Simulation summary

With r²SCAN, we obtain for AgSO4 (P-1) (at 300 K) a median relaxation time of heat-carrying phonons along the highest-κ direction of 5.0 ps. With r²SCAN, we obtain for monoclinic ZnGe(PO4)2 (C2/m) (T/K = 300) a median relaxation time of heat-carrying phonons along the highest-κ direction of 1.4 ps.